Simulation summary

Ba1 O8 Si3 Zn1 (P-1) by r2SCAN meta-GGA → formation energy -2.91 eV per atom
CdZn5S4Te2 (P3m1) by r2SCAN+SOC (remark: doubtful: it includes the strain energy of another functional's geometry) → formation energy -0.74 eV per atom
MnGa4 (Im-3m) by HSE06 hybrid DFT → formation energy 0.01 eV per atom
intermetallic BaPt3Ni2 (P6/mmm) by OFR2 → formation energy -0.44 eV per atom
LiAgZn4Al2O8 (Pm) by r2SCAN meta-GGA → formation energy -2.05 eV per atom
CaAgSn2Te4 (calcium silver tin telluride) (P2/m) by r2SCAN+rVV10 → formation energy -0.59 eV per atom
F6 H1 Rb1 Ru1 (P1) by r2SCAN meta-GGA → formation energy -2.20 eV per atom
N1 Na1 O2 (Imm2) by PBE+D3 → formation energy -0.94 eV per atom [measured: formation enthalpy -359 kJ/mol, or -0.9302 eV/atom (orthorhombic, 298 K)]